DFT results

crystal; space group; functional; remark; result
TiAuIn; F-43m; r2SCAN meta-GGA; signs depend on the cell's orientation; ionic Pockels tensor component r41^ion -0.61 pm/V
gamma-P3N5; Imm2; r2SCAN meta-GGA; signs depend on the cell's orientation; "ionic Pockels tensor component r33^ion 0.94 pm/V; ionic Pockels tensor component r23^ion 1.27 pm/V; ionic Pockels tensor component r42^ion 1.06 pm/V; ionic Pockels tensor component r51^ion -0.25 pm/V; ionic Pockels tensor component r13^ion 0.81 pm/V"
orthorhombic CuAlTeSe; I212121; r2SCAN meta-GGA; signs depend on the cell's orientation; "ionic Pockels tensor component r41^ion -0.54 pm/V; ionic Pockels tensor component r52^ion -0.42 pm/V; ionic Pockels tensor component r63^ion -0.30 pm/V"
half-Heusler DyNiSb; -; r2SCAN meta-GGA; signs depend on the cell's orientation; ionic Pockels tensor component r41^ion -0.72 pm/V
hexagonal Tb3CuSnS7; P63; r2SCAN meta-GGA; signs depend on the cell's orientation; "ionic Pockels tensor component r33^ion 0.90 pm/V; ionic Pockels tensor component r51^ion -0.90 pm/V; ionic Pockels tensor component r13^ion -0.61 pm/V; ionic Pockels tensor component r41^ion -0.06 pm/V"
CsSi(P2O7)F; P21; r2SCAN meta-GGA; signs depend on the cell's orientation; "ionic Pockels tensor component r22^ion -1.42 pm/V; ionic Pockels tensor component r43^ion 0.61 pm/V; ionic Pockels tensor component r61^ion 0.54 pm/V; ionic Pockels tensor component r32^ion 0.40 pm/V; ionic Pockels tensor component r12^ion 0.21 pm/V; ionic Pockels tensor component r63^ion 0.06 pm/V"
HgCd2SeS2; Cmc21; r2SCAN and r2SCAN+rVV10; signs depend on the cell's orientation; "ionic Pockels tensor component r33^ion 5.23 pm/V; ionic Pockels tensor component r23^ion -2.28 pm/V; ionic Pockels tensor component r42^ion -1.54 pm/V; ionic Pockels tensor component r13^ion -1.08 pm/V; ionic Pockels tensor component r51^ion -1.10 pm/V"
orthorhombic Ti3GeO8; C222; r2SCAN meta-GGA; signs depend on the cell's orientation; "ionic Pockels tensor component r63^ion -5.62 pm/V; ionic Pockels tensor component r41^ion -4.34 pm/V; ionic Pockels tensor component r52^ion -2.58 pm/V"